## SbAl4PAs4 (Imm2)
r²SCAN results
maximum first-shell Sb–neighbour separation r_max: 2.808 Å